Ba2IrPt3Sb4 [P-4m2] by r2SCAN -> reflectance (450 nm) 37 %, reflectance (550 nm) 45 %, reflectance (633 nm) 50 %, reflectance (650 nm) 51 %